DFT results

Formula, Symmetry, Theory, Result
Au2 Cu1 Ti1, Pmmm, r²SCAN, volume of the unit cell (Z = 2) 125.5 Å³
In2 N5 Sc3, Immm, PET-OMat-S (machine-learned potential), unit cell volume 242.8 Å³; number of formula units Z 2
Ga2 Ir2 Sn1, P-4c2, r²SCAN, volume of the unit cell (20 atoms) 342.8 Å³
Cd1 Ta1 Ti2, Fm-3m, MS-B86bl, cell volume V 282.4 Å³; number of formula units Z 4